formula; space group; method; adsorption energy of intact H2O (r²SCAN) [eV]
BeSi2Ti2(201); P4/mbm; r2SCAN; -0.96